rhombohedral InCrO3 [R3c] was studied in r2SCAN+rVV10, where its unit-cell volume (hexagonal axes, 30 atoms) equals 326.1 Å³.
wulfenite (PbMoO4) [I41/a] was studied in DFT-r2SCAN, where its unit-cell volume equals 359.0 Å³ and its number of atoms in the cell equals 24.
Within HSE06+D3, monoclinic SbGaTe3 [P21/m] is found to have a unit-cell volume of 336.2 Å³ and a number of atoms in the cell of 10.
monoclinic Cs4TeSeS4 [Cm] was studied in DFT (LDA), where its unit-cell volume equals 640.8 Å³, its number of formula units Z equals 2 and its volume per atom equals 32.04 Å³.
Within PET-OMat-S (machine-learned potential), C [Fd-3m] is found to have a unit-cell volume of 45.64 Å³, a number of atoms in the cell of 8 and a volume per atom of 5.706 Å³.
Within DFT-PBEsol, umangite (Cu3Se2) is found to have a unit-cell volume (Z = 2) of 168.6 Å³.
Within DFT-PBEsol, rhombohedral Ti2NbMo3 [R-3m] is found to have a unit-cell volume (hexagonal axes, 18 atoms) of 303.4 Å³.
cubic TiCo2Be [Fm-3m] was studied in DFT-PBE, where its unit-cell volume equals 173.8 Å³ and its number of formula units Z equals 4.